First-principles data

Calculations on Sc4AuGeO [Cmcm] with DFT-r2SCAN yield an energy above the convex hull of 78 meV per atom, an E_coh of 5.25 eV atom⁻¹, a density of states at the Fermi level of 0.53 per eV per atom, an unenhanced Sommerfeld coefficient γ of 8.68 mJ/(mol K²), a ρ_calc of 6.05 g cm⁻³ and a ΔE_f with SOC of -1.514 eV atom⁻¹.

With DFT-r2SCAN, we obtain for tetragonal Sr2Ni4Ga3Ge [P-4m2] an energy above the convex hull of 81 meV per atom, an E_coh of 3.86 eV atom⁻¹, a density of states at the Fermi level of 0.58 per eV per atom, an unenhanced Sommerfeld coefficient γ of 13.6 mJ/(mol K²) and a ρ_calc of 6.56 g cm⁻³.

With DFT-r2SCAN, we obtain for hexagonal CaPd3PtB [P6/mmm] an energy above the convex hull of 72 meV per atom, an E_coh of 4.94 eV atom⁻¹, a density of states at the Fermi level of 0.30 per eV per atom, an unenhanced Sommerfeld coefficient γ of 4.26 mJ/(mol K²), a ρ_calc of 9.76 g cm⁻³ and a ΔE_f with SOC of -0.555 eV atom⁻¹.

With DFT-r2SCAN, we obtain for cubic WMn4Ir [F-43m] an energy above the convex hull of 294 meV per atom, an E_coh of 4.62 eV atom⁻¹, a density of states at the Fermi level of 0.72 per eV per atom, an unenhanced Sommerfeld coefficient γ of 10.20 mJ/(mol K²), a ρ_calc of 13.04 g cm⁻³ and a ΔE_f with SOC of 0.053 eV atom⁻¹.

With DFT-r2SCAN, we obtain for orthorhombic Y2InAl2 [Cmmm] an energy above the convex hull of 28 meV per atom, an E_coh of 4.13 eV atom⁻¹, a density of states at the Fermi level of 0.52 per eV per atom, an unenhanced Sommerfeld coefficient γ of 6.15 mJ/(mol K²) and a ρ_calc of 4.99 g cm⁻³.

With DFT-r2SCAN, we obtain for tetragonal SrPdCuAs2 [P4/nmm] an energy above the convex hull of 31 meV per atom, an E_coh of 3.81 eV atom⁻¹, a density of states at the Fermi level of 0.43 per eV per atom, an unenhanced Sommerfeld coefficient γ of 5.05 mJ/(mol K²) and a ρ_calc of 7.04 g cm⁻³.

With DFT-r2SCAN, we obtain for Ba5Rh2Ag [I4/mcm] an energy above the convex hull of 13 meV per atom, an E_coh of 3.22 eV atom⁻¹, a density of states at the Fermi level of 0.81 per eV per atom, an unenhanced Sommerfeld coefficient γ of 15.28 mJ/(mol K²) and a ρ_calc of 5.87 g cm⁻³.

With DFT-r2SCAN, we obtain for hexagonal Y3Rh9Sn3As2 [P-62m] an energy above the convex hull of 0.0 meV per atom, an E_coh of 5.34 eV atom⁻¹, a density of states at the Fermi level of 0.41 per eV per atom, an unenhanced Sommerfeld coefficient γ of 16.3 mJ/(mol K²), a ρ_calc of 9.60 g cm⁻³ and a ΔE_f with SOC of -0.817 eV atom⁻¹.

Calculations on BaZn2GaP [I4mm] with DFT-r2SCAN yield an energy above the convex hull of 109 meV per atom, an E_coh of 2.78 eV atom⁻¹, a density of states at the Fermi level of 0.16 per eV per atom, an unenhanced Sommerfeld coefficient γ of 1.90 mJ/(mol K²) and a ρ_calc of 5.86 g cm⁻³.

With DFT-r2SCAN, we obtain for hexagonal Mg15Si [P-6m2] an energy above the convex hull of 68 meV per atom, an E_coh of 1.87 eV atom⁻¹, a density of states at the Fermi level of 0.42 per eV per atom, an unenhanced Sommerfeld coefficient γ of 15.7 mJ/(mol K²) and a ρ_calc of 1.87 g cm⁻³.

With DFT-r2SCAN, we obtain for cubic Li2ZnSn [Fm-3m] an energy above the convex hull of 112 meV per atom, an E_coh of 2.23 eV atom⁻¹, a density of states at the Fermi level of 0.27 per eV per atom, an unenhanced Sommerfeld coefficient γ of 2.56 mJ/(mol K²), a ρ_calc of 4.91 g cm⁻³ and a ΔE_f with SOC of -0.257 eV atom⁻¹.

With DFT-r2SCAN, we obtain for orthorhombic Sc4Sn [Imma] an energy above the convex hull of 103 meV per atom, an E_coh of 4.18 eV atom⁻¹, a density of states at the Fermi level of 0.75 per eV per atom, an unenhanced Sommerfeld coefficient γ of 8.85 mJ/(mol K²), a ρ_calc of 4.30 g cm⁻³ and a ΔE_f with SOC of -0.304 eV atom⁻¹.

With DFT-r2SCAN, we obtain for VRh2Pd [P4/mmm] an energy above the convex hull of 76 meV per atom, an E_coh of 5.21 eV atom⁻¹, a density of states at the Fermi level of 0.94 per eV per atom, an unenhanced Sommerfeld coefficient γ of 8.84 mJ/(mol K²) and a ρ_calc of 10.96 g cm⁻³.

Calculations on orthorhombic MnFe3 [Imm2] with DFT-r2SCAN yield an energy above the convex hull of 157 meV per atom, an E_coh of 4.15 eV atom⁻¹, a density of states at the Fermi level of 0.62 per eV per atom, an unenhanced Sommerfeld coefficient γ of 5.84 mJ/(mol K²) and a ρ_calc of 7.19 g cm⁻³.

With DFT-r2SCAN, we obtain for rhombohedral Hf3WFe8 [R3m] an energy above the convex hull of 72 meV per atom, an E_coh of 5.49 eV atom⁻¹, a density of states at the Fermi level of 0.57 per eV per atom, an unenhanced Sommerfeld coefficient γ of 16.1 mJ/(mol K²), a ρ_calc of 11.49 g cm⁻³ and a ΔE_f with SOC of -0.124 eV atom⁻¹.

Calculations on rhombohedral Sr3Pd8Bi [R3m] with DFT-r2SCAN yield an energy above the convex hull of 55 meV per atom, an E_coh of 3.90 eV atom⁻¹, a density of states at the Fermi level of 0.61 per eV per atom, an unenhanced Sommerfeld coefficient γ of 17.2 mJ/(mol K²), a ρ_calc of 9.14 g cm⁻³ and a ΔE_f with SOC of -0.523 eV atom⁻¹.

Calculations on tetragonal K8CaPo6 [I-42m] with r²SCAN+rVV10 yield an energy above the convex hull of 8 meV per atom, an E_coh of 2.72 eV atom⁻¹, a density of states at the Fermi level of 0.35 per eV per atom, an unenhanced Sommerfeld coefficient γ of 12.4 mJ/(mol K²), a ρ_calc of 4.52 g cm⁻³ and a ΔE_f with SOC of -1.029 eV atom⁻¹.

With r²SCAN+rVV10, we obtain for AgCuGe2Te4 [Fmm2] an energy above the convex hull of 81 meV per atom, an E_coh of 3.18 eV atom⁻¹, a density of states at the Fermi level of 0.23 per eV per atom, an unenhanced Sommerfeld coefficient γ of 4.32 mJ/(mol K²), a ρ_calc of 6.03 g cm⁻³ and a ΔE_f with SOC of 0.004 eV atom⁻¹.

Calculations on Mg2MoIr5B2 [P4/mbm] with DFT-r2SCAN yield an energy above the convex hull of 39 meV per atom, an E_coh of 6.15 eV atom⁻¹, a density of states at the Fermi level of 0.22 per eV per atom, an unenhanced Sommerfeld coefficient γ of 5.1 mJ/(mol K²), a ρ_calc of 14 g cm⁻³ and a ΔE_f with SOC of -0.432 eV atom⁻¹.

Calculations on Th7Pt3 [P63mc] with DFT-r2SCAN yield an energy above the convex hull of 0.0 meV per atom, an E_coh of 6.66 eV atom⁻¹, a density of states at the Fermi level of 1.13 per eV per atom, an unenhanced Sommerfeld coefficient γ of 26.5 mJ/(mol K²), a ρ_calc of 12.96 g cm⁻³ and a ΔE_f with SOC of -0.806 eV atom⁻¹.

Calculations on hexagonal LaNi2Cu3 [P6/mmm] with DFT-r2SCAN yield an energy above the convex hull of 0.0 meV per atom, an E_coh of 4.36 eV atom⁻¹, a density of states at the Fermi level of 0.33 per eV per atom, an unenhanced Sommerfeld coefficient γ of 4.68 mJ/(mol K²) and a ρ_calc of 8.43 g cm⁻³. When it is measured, the Sommerfeld coefficient is 8.58 mJ/(mol K²) (Haucke compound, polycrystal, low-temperature calorimetry).

Calculations on Cm4SiS3 [I4/mmm] with DFT-r2SCAN yield an energy above the convex hull of 0.0 meV per atom, an E_coh of 5.41 eV atom⁻¹, a density of states at the Fermi level of 0.38 per eV per atom, an unenhanced Sommerfeld coefficient γ of 1.06 ×10⁻⁴ k_B/K per atom, a ρ_calc of 9.85 g cm⁻³ and a total magnetic moment of 0.00 μB per formula unit.

With DFT-r2SCAN, we obtain for rhombohedral MgAl3Ge3 [R-3] an energy above the convex hull of 58 meV per atom, an E_coh of 3.48 eV atom⁻¹, a density of states at the Fermi level of 0.26 per eV per atom, an unenhanced Sommerfeld coefficient γ of 4.27 mJ/(mol K²) and a ρ_calc of 3.68 g cm⁻³.

With DFT-r2SCAN, we obtain for hexagonal Sc3Ag2In3 [P-62m] an energy above the convex hull of 37 meV per atom, an E_coh of 3.54 eV atom⁻¹, a density of states at the Fermi level of 0.56 per eV per atom, an unenhanced Sommerfeld coefficient γ of 10.56 mJ/(mol K²) and a ρ_calc of 6.75 g cm⁻³.

Calculations on orthorhombic Ba3Al2Si3 [Cmcm] with DFT-r2SCAN yield an energy above the convex hull of 54 meV per atom, an E_coh of 3.84 eV atom⁻¹, a density of states at the Fermi level of 0.20 per eV per atom, an unenhanced Sommerfeld coefficient γ of 3.68 mJ/(mol K²) and a ρ_calc of 4.04 g cm⁻³.

Calculations on tetragonal MnCo3 [I4/mmm] with DFT-r2SCAN yield an energy above the convex hull of 7 meV per atom, an E_coh of 4.46 eV atom⁻¹, a density of states at the Fermi level of 0.75 per eV per atom, an unenhanced Sommerfeld coefficient γ of 7.04 mJ/(mol K²) and a ρ_calc of 8.36 g cm⁻³.

Calculations on cubic LuCu6O8Br [Fm-3m] with DFT-r2SCAN yield an energy above the convex hull of 0.0 meV per atom, an E_coh of 4.50 eV atom⁻¹, a density of states at the Fermi level of 0.12 per eV per atom, an unenhanced Sommerfeld coefficient γ of 4.6 mJ/(mol K²) and a ρ_calc of 6.60 g cm⁻³.

With DFT-r2SCAN, we obtain for tetragonal Y2Ni3ZnSi4 [P-4m2] an energy above the convex hull of 0.0 meV per atom, an E_coh of 5.03 eV atom⁻¹, a density of states at the Fermi level of 0.31 per eV per atom, an unenhanced Sommerfeld coefficient γ of 7.3 mJ/(mol K²) and a ρ_calc of 5.84 g cm⁻³.

Calculations on rhombohedral PrAgAl2 [R-3m] with DFT-r2SCAN yield an energy above the convex hull of 16 meV per atom, a density of states at the Fermi level of 0.55 per eV per atom, an unenhanced Sommerfeld coefficient γ of 5.20 mJ/(mol K²) and a ρ_calc of 6.05 g cm⁻³.

With DFT-r2SCAN, we obtain for orthorhombic YZr2 [Cmcm] an energy above the convex hull of 74 meV per atom, an E_coh of 5.09 eV atom⁻¹, a density of states at the Fermi level of 0.87 per eV per atom, an unenhanced Sommerfeld coefficient γ of 6.15 mJ/(mol K²) and a ρ_calc of 5.73 g cm⁻³.

With r²SCAN+rVV10, we obtain for LaHf4Se8 [R-3m] an energy above the convex hull of 27 meV per atom, an E_coh of 5.69 eV atom⁻¹, a density of states at the Fermi level of 0.31 per eV per atom, an unenhanced Sommerfeld coefficient γ of 9.4 mJ/(mol K²), a ρ_calc of 7.27 g cm⁻³ and a ΔE_f with SOC of -1.638 eV atom⁻¹.

Calculations on orthorhombic EuRhIn [Pnma] with DFT-r2SCAN yield an energy above the convex hull of 0.0 meV per atom, an E_coh of 3.99 eV atom⁻¹, a density of states at the Fermi level of 0.80 per eV per atom, an unenhanced Sommerfeld coefficient γ of 5.67 mJ/(mol K²) and a ρ_calc of 9.08 g cm⁻³.